r2SCAN+D3(BJ) run on CrAlO2Cl2 [Pmm2] finished: min. optical phonon freq. at Γ (imag. as negative) = 107.8 cm⁻¹
BEEF-vdW run on AgNa2AsS4 [I-4] (remark: doubtful: the result may have an error that comes from the set-up or the analysis) finished: min. optical phonon freq. at Γ (imag. as negative) = -104.7 cm⁻¹
HSE06 run on AlInHf4 [P-6m2] finished: min. optical phonon freq. at Γ (imag. as negative) = 64.46 cm⁻¹
r2SCAN run on GaNbSc2C [P4/mmm] finished: min. optical phonon freq. at Γ (imag. as negative) = 112.4 cm⁻¹
PET-OMat-S+D3(BJ) (machine-learned potential) run on Cd3Mg2S3Te2 [R3m], +1.6% strain along the [11-20] axis, no transverse cell relaxation finished: min. optical phonon freq. at Γ (imag. as negative) = 22.10 cm⁻¹
SevenNet-l3i5 (machine-learned potential) run on NbZrHf2N4 [Pmmm] finished: min. optical phonon freq. at Γ (imag. as negative) = 85.60 cm⁻¹
PET-OMat-S (machine-learned potential) run on PbCdSn2Sb4 [I-4] finished: min. optical phonon freq. at Γ (imag. as negative) = 19.70 cm⁻¹
PBEsol run on chalcopyrite TlAgSe2, ε_biax = -1.5% in the (100) plane finished: min. optical phonon freq. at Γ (imag. as negative) = 24.32 cm⁻¹
HISS run on Rh7Ir [Fm-3m] finished: min. optical phonon freq. at Γ (imag. as negative) = 130.3 cm⁻¹
PBEsol run on cubic titanium disulfide [Fd-3m] finished: min. optical phonon freq. at Γ (imag. as negative) = 76.16 cm⁻¹
r2SCAN run on Al7P2As3Sb2 [R3m], ε_biax = -1.5% in the (10-10) plane finished: min. optical phonon freq. at Γ (imag. as negative) = 37.76 cm⁻¹
r2SCAN run on Al2Ga2PAs3 [P3m1] finished: min. optical phonon freq. at Γ (imag. as negative) = 56.32 cm⁻¹, average κL at 300 K = 32.87 W/(m·K), basal-plane (⊥ c) lattice thermal conductivity at T = 300 K = 39.11 W/(m·K), c-axis lattice thermal conductivity at 300 K = 20.39 W/(m·K), direction-averaged lattice contribution to the thermal conductivity at 300 K with every element isotopically pure = 33.31 W/(m·K)
SevenNet-0 (machine-learned potential) run on C49 titanium disilicide [Cmcm], ε_biax = +1% in the (100) plane finished: min. optical phonon freq. at Γ (imag. as negative) = 105.4 cm⁻¹
HSE06 run on iron(III) niobate [Pnc2], using the ScNbO4 cell parameters finished: min. optical phonon freq. at Γ (imag. as negative) = 77.21 cm⁻¹
MACE-MPA-0 (machine-learned potential) run on ZnPtSn [F-43m] finished: min. optical phonon freq. at Γ (imag. as negative) = 122.5 cm⁻¹
PBEsol run on ZrTiMoPd [F-43m] finished: min. optical phonon freq. at Γ (imag. as negative) = 174.7 cm⁻¹, electron-phonon coupling constant λ = 0.135, electron MFP at 300 K = 14.22 nm
PBEsol run on GaIr3YGd [R3m], pressurized to 4 GPa finished: min. optical phonon freq. at Γ (imag. as negative) = 55.68 cm⁻¹
r2SCAN run on rubidium hydrosulfide [P2_1/m] finished: min. optical phonon freq. at Γ (imag. as negative) = 35.72 cm⁻¹, average electronic part of the relative permittivity = 2.647, direction-averaged n(0) = 1.627
PBEsol run on AlCuNiZr [P-3m1] finished: min. optical phonon freq. at Γ (imag. as negative) = 125.2 cm⁻¹, ρab (phonon-limited, 300 K) = 25.46 μΩ cm, phonon contribution to the c-axis resistivity at 300 K = 48.62 μΩ cm, electron-phonon coupling constant λ = 0.273, electron MFP at 300 K = 5.871 nm
r2SCAN run on Al3B2As5 [Imm2], +3% biaxial strain in the (100) plane finished: min. optical phonon freq. at Γ (imag. as negative) = 84.62 cm⁻¹
HSE06 run on cubic perovskite strontium ferrate(IV) finished: min. optical phonon freq. at Γ (imag. as negative) = 162.2 cm⁻¹
PBEsol run on AlCoIrNb [F-43m] finished: min. optical phonon freq. at Γ (imag. as negative) = 164.5 cm⁻¹
PBEsol run on MgGeAs2O8 [C2/m] finished: min. optical phonon freq. at Γ (imag. as negative) = 142.4 cm⁻¹, average electronic part of the relative permittivity = 3.608, direction-averaged n(0) = 1.899
LDA run on RbNaZn2P2 [P4mm] finished: min. optical phonon freq. at Γ (imag. as negative) = 80.42 cm⁻¹
SevenNet-l3i5 (machine-learned potential) run on LuAl [Pm-3m], -0.8% uniaxial strain along [001] finished: min. optical phonon freq. at Γ (imag. as negative) = 234.3 cm⁻¹
r2SCAN+D3(BJ) run on As4S3O [P1], ε_biax = +3% in the (001) plane finished: min. optical phonon freq. at Γ (imag. as negative) = 58.80 cm⁻¹
PBEsol run on MgHgS2 [Pmn21], on the lattice of MgHgSe2 finished: min. optical phonon freq. at Γ (imag. as negative) = 13.46 cm⁻¹
MACE-MPA-0 (machine-learned potential) run on L12 Pd3Ti finished: min. optical phonon freq. at Γ (imag. as negative) = 146.2 cm⁻¹
PBEsol run on MoAlSiN [P6_3mc] finished: min. optical phonon freq. at Γ (imag. as negative) = 51.88 cm⁻¹, ρab (phonon-limited, 300 K) = 27.73 μΩ cm, phonon contribution to the c-axis resistivity at 300 K = 53.23 μΩ cm, electron-phonon coupling constant λ = 0.728, electron MFP at 300 K = 3.427 nm
HSE06 run on AuTi3 [P4/mmm] finished: min. optical phonon freq. at Γ (imag. as negative) = 103.6 cm⁻¹
r2SCAN run on Hg2MgZn3S6 [Cm] finished: min. optical phonon freq. at Γ (imag. as negative) = 18.72 cm⁻¹
PET-OMat-S (machine-learned potential) run on Fe8Pd [I4/mmm] finished: min. optical phonon freq. at Γ (imag. as negative) = 104.7 cm⁻¹